Simulation summary

When beta-TaON is calculated with r2SCAN, the net moment is 0.00 μB/formula unit.

We ran PBE on chalcanthite (CuSO4·5H2O) and found that its net moment is 1.00 μB/formula unit.

We ran r2SCAN on ScIr4In4 (I-4m2, no. 119) and found that its net moment is 0.00 μB/formula unit.

We ran r2SCAN on Fe2NiAl (P42/mmc) and found that its net moment is 5.5 μB/formula unit.

When V4CrRh (Cmmm, no. 65) is calculated with r2SCAN, the net moment is 0.00 μB/formula unit.

When ScGa3O6 (Pna21, no. 33) is calculated with r2SCAN, the net moment is 0.00 μB/formula unit.

When Mn3ZnN (Pm-3m, no. 221) is calculated with PBE (remark: other calculations of this phase find no net moment), the net moment is 3.76 μB/formula unit.

When MgNiCrO(PO4)2 (Pnma, no. 62) is calculated with r2SCAN+U, the net moment is 0.00 μB/formula unit.

When SrRh2 (Fd-3m) is calculated with r2SCAN, the net moment is 0.52 μB/formula unit.

When Na3Ru3Mo5O24 (P1, no. 1) is calculated with r2SCAN+U, the net moment is 0.00 μB/formula unit.

When NdBiSbO4I (I4/mmm, no. 139) is calculated with PBEsol (remark: another spin order may be lower), the net moment is 2.97 μB/formula unit.

When GdBS3 (Pna21, no. 33) is calculated with PBE+U, the net moment is 0.00 μB/formula unit.

When ErCu2Si2 (I4/mmm, no. 139) is calculated with r2SCAN (remark: other calculations of this phase find no net moment), the net moment is 2.65 μB/formula unit.

We ran r2SCAN on Ba2ScInO5 (P4/nmm) and found that its net moment is 0.00 μB/formula unit.

When LuFeO3 (R-3c, no. 167) is calculated with r2SCAN (remark: another spin order may be lower), the net moment is 4.99 μB/formula unit.

When Gd2InGe2 (P4/mbm, no. 127) is calculated with r2SCAN, the net moment is 0.00 μB/formula unit.